DFT results

| compound | symmetry | theory | remark | result |
|---|---|---|---|---|
| Cu2NiMnO6 | R3 | r²SCAN+U | - | magnetic moment 1.0 μB/formula unit |
| ZnInSbTe | Pca21 | r²SCAN | - | net magnetic moment 0.00 μB per formula unit |
| BiSI | Pnma | r²SCAN | - | magnetic moment per formula unit 0.00 μB |
| Pd8GeS | P-4 | r²SCAN+rVV10 | - | magnetic moment 0.00 μB per formula unit |
| L12 Fe3Pt | Pm-3m | MS2 | - | total spin moment per formula unit 8.73 μB |
| NiAlSi | F-43m | r²SCAN | - | net moment 0.00 μB/formula unit |
| VNi8 | I4/mmm | r²SCAN | - | total magnetic moment per formula unit 2.84 μ_B |
| TiFeCo2 | Fm-3m | r²SCAN | - | magnetic moment 5.7 μB per formula unit |
| CuHf | Pm-3m | RPBE | doubtful | total spin moment 0.00 μB per formula unit |
| cubic PbVO3 | - | r²SCAN | - | net moment per formula unit 1.0 μB |
| Ba2LaRuO6 | R-3 | GGA-PBE | other calculations of this phase find no net moment | magnetic moment 3.0 μB/formula unit |
| Na3Cr3TiS8 | R-3m | r²SCAN | - | total magnetic moment per formula unit 0.00 μB |
| IrPt2Au | P4/mmm | r²SCAN | - | net magnetic moment 0.00 μB per formula unit |
| KHg2VBr8 | P-1 | r²SCAN+rVV10 | - | net magnetic moment 0.00 μB per formula unit |
| YOI | P4/nmm | r²SCAN+D3 | - | total spin moment per formula unit 0.00 μB |
| In4Se3S2 | C2/m | r²SCAN+rVV10 | - | total spin moment per formula unit 0.00 μB |